First-principles data

PBEsol+U run on trigonal Mg2CdZnO4 [P3m1, no. 156] finished: cell volume V (8 atoms) = 101.6 Å³, volume per atom = 12.70 Å³
DFT (PBEsol) run on hexagonal tantalum(IV) carbide (TaC) [P6_3mc, no. 186] finished: cell volume V = 219.6 Å³, number of atoms in the cell = 16